(NH$_{4}$)$_{2}$OsBr$_{6}$ [I4/mmm] was studied in r²SCAN+rVV10, where its magnetization M equals 0.00 μ_B/atom.
Within DFT (r2SCAN), a substitutional Ge impurity at the Sn site in AuInSn [P4$_{2}$/mmc] (25% Ge substitution) (remark: doubtful: the k-mesh, or the interpolation on it, may be too coarse) is found to have a lattice constant a of 4.658 Å and a cell parameter along the c axis of 6.593 Å.
Within r²SCAN+rVV10 with HSE06 band edges, LiO(0001) deposited on Nb$_{2}$O$_{5}$(100) is found to have a VBO (LiO − Nb$_{2}$O$_{5}$) of 2.84 eV and a CBO (LiO − Nb$_{2}$O$_{5}$) of 3.10 eV.
Within DFT (r2SCAN), ordered LaGe$_{0.5}$Si$_{0.5}$ [Amm2] is found to have a small-sphere absorption in water over the 400–700 nm range of 13 μm²/μm³ and a small-sphere absorption in water over the 700–1350 nm range of 6.1 μm²/μm³.
Within isotropic Eliashberg theory in r²SCAN, Sc$_{2}$RhIn [Fm$\bar{3}$m] (spin-orbit: if heavy) is found to have a r2SCAN-based isotropic Migdal–Eliashberg critical temperature corrected for spin-orbit interaction where applicable of 2.8 K.
Within DFT (r2SCAN), L10 VRh (remark: has imaginary modes; without LO-TO splitting) is found to have a highest phonon wavenumber at q = 0 (without LO–TO splitting) of 255 cm⁻¹.
Within DFT (r2SCAN), K$_{2}$PtAs$_{2}$(130) [Cmcm] (remark: may be polar) is found to have an E$_{surf}$ of 0.39 J m⁻².
Within DFT (r2SCAN), NdScNpO$_{6}$ [P$\bar{3}$1c] is found to have a formation energy of -3.46 eV/atom.